First-principles data

[r²SCAN] YNi2Ge2 (space group I4/mmm), (101) surface, ending in Ni over Ge: work function = 4.84 eV
[r²SCAN] BaZnAlGe2 (space group I-4m2, #119): mean Bader basin volume (Ba) = 27.0 Å³, mean Bader basin volume (Zn) = 16.8 Å³, mean Bader basin volume (Al) = 10.4 Å³, mean Bader basin volume (Ge) = 30.3 Å³
[GGA-PBEsol] SnTe2 (space group P-3m1, #164): volume = 30.1 Å³/atom
[r²SCAN] LaPt2Al2 (space group P4/mmm, #123), on the lattice of LaPt2Zn2: density of states within about 0.2 eV of the Fermi level = 0.574 states/eV per atom, Drude plasma energy (mean over directions) = 5.938 eV, Drude plasma energy (in the basal plane) = 6.814 eV, Drude plasma energy (along c) = 3.594 eV, resistivity times mean free path, ρλ (mean over directions) = 9.723 10⁻¹⁶ Ω m², resistivity times mean free path, ρλ (in the basal plane) = 7.592 10⁻¹⁶ Ω m²